DFT results

According to PBEsol+SOC, SrPtSb (P-6m2) has a Tc assuming an effective Coulomb repulsion μ* of 0.10 of 1.4 K and a Tc assuming an effective Coulomb repulsion μ* of 0.16 of 0.52 K.
According to r2SCAN+rVV10, CaLaNiSi (R3m) has a modulus of rigidity (G) of 13.3 GPa, a Young's modulus of elasticity of 35.3 GPa, a negative ratio of transverse to axial strain of 0.33, a ρ_calc of 4.11 g/cm3, a hydrostatic bulk modulus of 33.1 GPa and an A^U of 3.0.
According to hybrid DFT (HSE06), Cs2AgTaSe4 (Fddd) has an electron effective mass m* of 2.23 m_0.
According to BEEF-vdW, Hf3TaCN3 (P4/mmm) has a V/N of 11.6 Å³ per atom.